Calculated properties

tetragonal Sc2ZrZn5 intermetallic (space group I4/mmm) by r2SCAN → energy above hull 76 meV/atom, cohesive energy 2.96 eV/atom, states at Fermi level 0.51 per eV per atom, unenhanced Sommerfeld coefficient 9.52 mJ/(mol K²), density 6.17 g/cm³
monoclinic CaCoGa3 intermetallic (space group C2/m) by r2SCAN → energy above hull 80 meV/atom, cohesive energy 3.42 eV/atom, states at Fermi level 0.30 per eV per atom, unenhanced Sommerfeld coefficient 3.50 mJ/(mol K²), density 5.83 g/cm³
monoclinic Sr3PdBi3 intermetallic (space group C2/m) by r²SCAN+rVV10 → energy above hull 60 meV/atom, cohesive energy 3.44 eV/atom, states at Fermi level 0.43 per eV per atom, unenhanced Sommerfeld coefficient 7.00 mJ/(mol K²), density 7.38 g/cm³, formation energy with spin-orbit coupling -0.871 eV/atom
tetragonal Mg4Rh3Zn intermetallic (space group I4/mmm) by r2SCAN → energy above hull 15 meV/atom, cohesive energy 3.53 eV/atom, states at Fermi level 0.26 per eV per atom, unenhanced Sommerfeld coefficient 4.88 mJ/(mol K²), density 6.48 g/cm³
rhombohedral LaMgAg4Zn2 intermetallic (space group R-3m) by r2SCAN → energy above hull 99 meV/atom, cohesive energy 2.66 eV/atom, states at Fermi level 0.56 per eV per atom, unenhanced Sommerfeld coefficient 10.56 mJ/(mol K²), density 7.59 g/cm³
hexagonal CaIr3Ga2 intermetallic (space group P6/mmm) by r2SCAN → energy above hull 34 meV/atom, cohesive energy 5.41 eV/atom, states at Fermi level 0.60 per eV per atom, unenhanced Sommerfeld coefficient 8.46 mJ/(mol K²), density 12.16 g/cm³, formation energy with spin-orbit coupling -0.540 eV/atom
Cu2Hg2SF6 (space group Fd-3m) by r2SCAN → energy above hull 7 meV/atom, cohesive energy 3.04 eV/atom, states at Fermi level 0.29 per eV per atom, unenhanced Sommerfeld coefficient 7.5 mJ/(mol K²), density 7.23 g/cm³, formation energy with spin-orbit coupling -1.503 eV/atom
orthorhombic Sc3TiAs4 (scandium titanium arsenide) (space group Cmmm) by r2SCAN → energy above hull 32 meV/atom, cohesive energy 4.96 eV/atom, states at Fermi level 0.32 per eV per atom, unenhanced Sommerfeld coefficient 6.00 mJ/(mol K²), density 5.12 g/cm³
tetragonal FeCo2InN (iron cobalt indium nitride) (space group P4/mmm) by r2SCAN → energy above hull 139 meV/atom, cohesive energy 4.25 eV/atom, states at Fermi level 0.25 per eV per atom, unenhanced Sommerfeld coefficient 2.95 mJ/(mol K²), density 8.80 g/cm³
monoclinic Pt8ZnAl2 intermetallic (space group C2/m) by r2SCAN → energy above hull 80 meV/atom, cohesive energy 5.50 eV/atom, states at Fermi level 0.62 per eV per atom, unenhanced Sommerfeld coefficient 16.2 mJ/(mol K²), density 17.08 g/cm³, formation energy with spin-orbit coupling -0.551 eV/atom
tetragonal La5Al2Ge (lanthanum aluminum germanide) (space group I4/mcm) by r2SCAN → energy above hull 36 meV/atom, cohesive energy 4.33 eV/atom, states at Fermi level 0.79 per eV per atom, unenhanced Sommerfeld coefficient 14.88 mJ/(mol K²), density 5.69 g/cm³
Nb14SnSb (space group Cmmm) by r2SCAN → energy above hull 58 meV/atom, cohesive energy 6.08 eV/atom, states at Fermi level 0.86 per eV per atom, unenhanced Sommerfeld coefficient 32.3 mJ/(mol K²), density 8.70 g/cm³, formation energy with spin-orbit coupling -0.091 eV/atom
bcc radium (Ra) by r2SCAN → energy above hull 0.0 meV/atom, cohesive energy 1.46 eV/atom, states at Fermi level 1.02 per eV per atom, unenhanced Sommerfeld coefficient 2.41 mJ/(mol K²), density 5.17 g/cm³ [measured: cohesive energy 160 kJ/mol (0 K), density 5.5 g/cm³ (bcc, 293.15 K)]
rhombohedral Pd3PtAl3Ge (palladium platinum aluminum germanide) (space group R3) by r2SCAN → energy above hull 38 meV/atom, cohesive energy 4.90 eV/atom, states at Fermi level 0.22 per eV per atom, unenhanced Sommerfeld coefficient 4.16 mJ/(mol K²), density 9.50 g/cm³, formation energy with spin-orbit coupling -0.807 eV/atom
tetragonal CuFeO (copper iron oxide) (space group P4/nmm) by r2SCAN → energy above hull 286 meV/atom, cohesive energy 4.47 eV/atom, states at Fermi level 0.10 per eV per atom, unenhanced Sommerfeld coefficient 0.69 mJ/(mol K²), density 7.28 g/cm³
orthorhombic Zr3Rh intermetallic (space group Cmcm) by r2SCAN → energy above hull 0.0 meV/atom, cohesive energy 6.07 eV/atom, states at Fermi level 0.98 per eV per atom, unenhanced Sommerfeld coefficient 9.20 mJ/(mol K²), density 7.49 g/cm³ [measured: Zr3Rh (amorphous): density 7.56 g/cm³ (melt-spun metallic glass, nominal composition); Zr3Rh (amorphous): Sommerfeld coefficient 6.1 ×10⁻⁴ k_B/K per atom (low-temperature heat capacity)]
hexagonal Zr3Rh2AuAl3 intermetallic (space group P-62m) by r2SCAN → energy above hull 43 meV/atom, cohesive energy 5.51 eV/atom, states at Fermi level 0.23 per eV per atom, unenhanced Sommerfeld coefficient 4.95 mJ/(mol K²), density 7.92 g/cm³, formation energy with spin-orbit coupling -0.842 eV/atom
triclinic Zn2Ga2Al3 intermetallic (space group P-1) by r2SCAN → energy above hull 93 meV/atom, cohesive energy 2.68 eV/atom, states at Fermi level 0.34 per eV per atom, unenhanced Sommerfeld coefficient 5.60 mJ/(mol K²), density 4.89 g/cm³
cubic MoRu2Zn intermetallic (space group Fm-3m) by r2SCAN → energy above hull 0.0 meV/atom, cohesive energy 5.04 eV/atom, states at Fermi level 0.19 per eV per atom, unenhanced Sommerfeld coefficient 1.80 mJ/(mol K²), density 10.78 g/cm³
tetragonal Y5Sb4Te (space group I4/mmm) by r²SCAN+rVV10 → energy above hull 12 meV/atom, cohesive energy 5.01 eV/atom, states at Fermi level 0.20 per eV per atom, unenhanced Sommerfeld coefficient 4.8 mJ/(mol K²), density 5.98 g/cm³, formation energy with spin-orbit coupling -1.465 eV/atom
monoclinic AgMnS2 (silver manganese sulfide) (space group Cm) by r2SCAN → energy above hull 27 meV/atom, cohesive energy 3.60 eV/atom, states at Fermi level 0.26 per eV per atom, unenhanced Sommerfeld coefficient 2.48 mJ/(mol K²), density 5.04 g/cm³
tetragonal HoCr2Si2 (holmium chromium silicide) (space group I4/mmm) by r2SCAN → energy above hull 0.0 meV/atom, states at Fermi level 0.42 per eV per atom, unenhanced Sommerfeld coefficient 4.95 mJ/(mol K²), density 6.46 g/cm³, net moment without 4f moments 0.00 μB per formula unit
tetragonal Ba2MnPd3Sb4 (barium manganese palladium antimonide) (space group P-4m2) by r²SCAN+rVV10 → energy above hull 0.0 meV/atom, cohesive energy 4.08 eV/atom, states at Fermi level 0.38 per eV per atom, unenhanced Sommerfeld coefficient 9.0 mJ/(mol K²), density 7.69 g/cm³, formation energy with spin-orbit coupling -0.837 eV/atom
orthorhombic ScCo2AlC (scandium cobalt aluminum carbide) (space group Cmcm) by r2SCAN → energy above hull 170 meV/atom, cohesive energy 5.24 eV/atom, states at Fermi level 0.56 per eV per atom, unenhanced Sommerfeld coefficient 6.55 mJ/(mol K²), density 5.35 g/cm³